According to HSE06, Hf₆N₂O (P-31m, no. 162) (under an applied pressure of 2.5 GPa) has a V/N of 15 Å³ per atom. At the r²SCAN level, TaMoBC (Cmcm, no. 63) shows a V/N of 11 Å³ per atom. According to r²SCAN, BaSr₂Cu₂ (P4/mbm, no. 127) has a barium 5p occupation number per atom of 6.0, an occupied Ba 5p band center relative to the Fermi level of -14.33 eV, a copper 3d occupation number per atom of 9.9 and an occupied Cu 3d band center relative to the Fermi level of -2.83 eV. At the r2SCAN+U shifted to the HSE06 gap level, Mg₂NiWO₆ (R3, no. 146) shows a photon energy at which the direct absorption coefficient reaches 1 μm⁻¹ of 4.19 eV, a computed E_onset − Eg of 0.06 eV, a photon energy at which the direct absorption coefficient reaches 10 μm⁻¹ of 4.37 eV, a 589 nm absorption coefficient due to k-conserving transitions of 0.00 per μm and an ideal PCE at 0.5 μm absorber thickness (direct transitions only) of 0.0 %. At the r²SCAN level, La₂₀Co₈C₁₂Te₇ (Fm-3m, no. 225) shows a formation energy of -0.8 eV/atom. At the r²SCAN level, V5W2Mo5 (C2/m) shows a shear modulus of elasticity of 87.4 GPa, a modulus of elasticity of 235 GPa, a lateral contraction ratio ν of 0.34, a ρ of 10.4 g/cc, a hydrostatic bulk modulus of 248 GPa and a Ranganathan–Ostoja-Starzewski anisotropy index of 0.61. According to r2SCAN+rVV10, GaSnBrCl4 (C2/m) has a ΔE_hull of 32 meV atom⁻¹, a cohesive energy (E_coh) of 3.10 eV/atom, a ρ of 2.99 g/cc and an E_form (SOC) of -1.205 eV/atom. At the r²SCAN level, Eu₃P₃N₇ (P2/c, no. 13) shows a ΔE_hull of 0.0 meV atom⁻¹, a cohesive energy (E_coh) of 5.01 eV/atom and a ρ of 6.24 g/cc. According to r²SCAN, TaW7 (P4/mmm) has a Ta c-axis RMS displacement at 298 K of 0.046 Å, a u_rms,⊥c(Ta, 298 K) of 0.046 Å, a W c-axis RMS displacement at 298 K of 0.046 Å and a u_rms,⊥c(W, 298 K) of 0.046 Å. According to r²SCAN, Ba₂Pb₃O₈ (C2/m, no. 12) has an elastic tensor component C46 of -1.3 GPa. According to HSE06, a N_S center in Cu₂ZnSiTe₃S (Cm, no. 8) has an acceptor level (0/1-) above Ev of 0.03 eV and an acceptor level (0/1-) below Ec of 1.07 eV. At the r2SCAN + spin-orbit coupling level, electron carriers in 3R-AgAlO₂ shows a thermoelectric power (TEP) at 900 K with doping of 1e+18 per cubic centimetre of -590 μV/K, a thermoelectric power (TEP) at 900 K with doping of 1e+19 per cubic centimetre of -393 μV/K, a thermoelectric power (TEP) at 900 K with doping of 1e+20 per cubic centimetre of -206 μV/K and a thermoelectric power (TEP) at 900 K with doping of 1e+21 per cubic centimetre of -72 μV/K.